- ScCu4Ga in F-43m: DFT (LDA) volume of the unit cell 309.4 Å³, number of atoms in the cell 24, volume per atom 12.89 Å³
- trigonal VSn$_{2}$PtTe$_{8}$ in P-3m1, No. 164: r2SCAN+rVV10 cell volume V (12 atoms) 346.5 Å³, volume per atom 28.87 Å³
- orthorhombic La$_{2}$PdSi$_{6}$ in Amm2, No. 38: DFT-PBE unit cell volume 372.4 Å³, number of formula units Z 2, volume per atom 20.69 Å³
- RbCdSbF6 in P312: DFT-PBEsol unit cell volume 182.2 Å³, number of atoms in the cell 9
- tetragonal Li$_{3}$CrO$_{4}$Cl in P4/nmm, No. 129: DFT-r2SCAN volume of the unit cell (Z = 2) 215.3 Å³
- monoclinic Ti$_{5}$TaN$_{6}$ in C2/m, No. 12: DFT-PBEsol conventional cell volume (24 atoms) 228.2 Å³
- orthorhombic Pb$_{4}$SeTe$_{3}$ in Cmmm, No. 65: PET-MAD-S 1.6 (machine-learned potential) unit cell volume 540.7 Å³, number of formula units Z 2, volume per atom 33.79 Å³
- orthorhombic B$_{5}$PAs$_{2}$Sb$_{2}$ in Imm2, No. 44: DFT-PBEsol cell volume (20 atoms) 294.6 Å³, volume per atom 14.73 Å³
- monoclinic BaSr$_{3}$Ge$_{2}$Se$_{8}$ in Pm, No. 6: DFT-PBEsol volume of the conventional unit cell 394.2 Å³, number of formula units Z 1
- NaTe in C2/m: PET-OMAD-S+D3(BJ) (machine-learned potential) unit cell volume (8 atoms) 214.8 Å³
- tetragonal Re$_{3}$P in I-42m, No. 121: MACE-MPA-0 (machine-learned potential) unit cell volume (Z = 8) 447.8 Å³
- rhombohedral TiZr$_{6}$Bi in R-3, No. 148: DFT-r2SCAN volume of the conventional unit cell (hexagonal axes) 542.6 Å³, number of formula units Z 3
- Ti$_{3}$InC$_{2}$ MAX phase: DFT-r2SCAN volume of the conventional unit cell (Z = 2) 160.7 Å³, volume per atom 13.39 Å³
- tetragonal Ru$_{2}$Co$_{2}$Cu$_{3}$Al$_{7}$ in P4mm, No. 99: PET-OMat-S (machine-learned potential) unit cell volume (14 atoms) 180.7 Å³
- Pt3In2Sb in Cmcm: r2SCAN+rVV10 unit cell volume 482.2 Å³, number of formula units Z 4
- hexagonal Co$_{6}$TiSi$_{4}$ in P-6m2, No. 187: PET-OMat-S (machine-learned potential) volume of the conventional unit cell 128.4 Å³, number of formula units Z 1
- hexagonal YV$_{6}$Sn$_{6}$ in P6/mmm, No. 191: DFT-r2SCAN cell volume V 239.5 Å³, number of formula units Z 1
- TiPd3Zn in C2/c: DFT-r2SCAN volume of the conventional unit cell 293.0 Å³, number of formula units Z 4
- trigonal BaSr$_{2}$Bi$_{2}$ in P-3m1, No. 164: DFT-PBEsol (remark: doubtful: two programs disagree under PBEsol) volume of the conventional unit cell 212.3 Å³, number of formula units Z 1
- hexagonal KYO$_{2}$ in P6$_{3}$/mmc, No. 194: DFT-r2SCAN unit cell volume (Z = 2) 128.2 Å³, volume per atom 16.02 Å³
- trigonal TaNb$_{2}$TiC$_{4}$ in P3m1, No. 156: DFT-HSE06 unit cell volume 100.0 Å³, number of atoms in the cell 8
- trigonal Sn$_{5}$Pb$_{7}$Si$_{4}$ in P3m1, No. 156: DFT (LDA) cell volume V (Z = 1) 494.4 Å³
- cubic MgErCu$_{2}$ in Fm-3m, No. 225: DFT-PBEsol (remark: not the ground state) unit cell volume (Z = 4) 282.4 Å³
- rhombohedral Ca$_{2}$Ir$_{3}$Si in R-3m, No. 166: DFT-r2SCAN unit cell volume (hexagonal axes) 309.4 Å³, number of formula units Z 3